First-principles data

According to DFT-r2SCAN, PTi$_{3}$ [I-4, no. 82] has a unit cell volume of 491.2 Å³ and a number of atoms in the cell of 32.

At the MACE-MPA-0 (machine-learned potential) level, Cu$_{4}$Ni [P4$_{2}$/m, no. 84] shows a unit cell volume of 235.4 Å³, a number of atoms in the cell of 20 and a volume per atom of 11.77 Å³.

According to PET-OMAD-S (machine-learned potential), infinite-layer CuO$_{2}$Sr has a unit cell volume of 51.72 Å³, a number of atoms in the cell of 4 and a volume per atom of 12.93 Å³.

At the DFT-r2SCAN level, Ag$_{4}$GeS$_{6}$Si [Cm, no. 8] shows a unit cell volume of 520.6 Å³ and a number of formula units Z of 2.

According to DFT-r2SCAN, ClGaH$_{2}$O$_{2}$ [Cc, no. 9] has a unit cell volume (Z = 4) of 285.4 Å³.

According to DFT-PBEsol, AgIn$_{4}$LaS$_{8}$ [R3m, no. 160] has a unit cell volume (hexagonal axes, 42 atoms) of 1000 Å³ and a volume per atom of 23.81 Å³.

According to PET-MAD-S 1.6+D3(BJ) (machine-learned potential), Cd4S2SeTe [C2] has a unit cell volume of 894.4 Å³, a number of atoms in the cell of 32 and a volume per atom of 27.95 Å³.

At the DFT-r2SCAN level, BiO$_{6}$RhSr$_{2}$ [C2/m, no. 12] shows a unit cell volume of 270.2 Å³ and a number of formula units Z of 2.

At the r²SCAN+rVV10 level, Cl$_{6}$RuTc [P-31m, no. 162] shows a unit cell volume of 185.7 Å³, a number of formula units Z of 1 and a volume per atom of 23.21 Å³.

At the PBE+U level, GaO$_{7}$VZn$_{4}$ [C2/c, no. 15] shows a unit cell volume (Z = 4) of 614.1 Å³ and a volume per atom of 11.81 Å³.

At the DFT-r2SCAN level, Nb$_{6}$PdW [I4/mmm, no. 139] shows a unit cell volume (Z = 2) of 277.6 Å³ and a volume per atom of 17.35 Å³.

According to DFT-r2SCAN, Co$_{7}$Ti$_{2}$ [Fmmm, no. 69] has a unit cell volume of 431.3 Å³, a number of formula units Z of 4 and a volume per atom of 11.98 Å³.

According to DFT-r2SCAN, Hf$_{3}$N$_{3}$Y [R-3m, no. 166] has a unit cell volume (hexagonal axes) of 588.8 Å³ and a number of atoms in the cell of 42.

According to PET-OMat-S (machine-learned potential), HfFePd6 [P4/mmm] has a unit cell volume (Z = 1) of 123.3 Å³.

At the HISS level, InPd$_{2}$Ta [P4/mmm, no. 123] shows a unit cell volume of 66.36 Å³ and a number of atoms in the cell of 4.

At the DFT-PBE level, Nb$_{3}$SnTi$_{4}$ [P4/mmm, no. 123] shows a unit cell volume (Z = 1) of 142.2 Å³.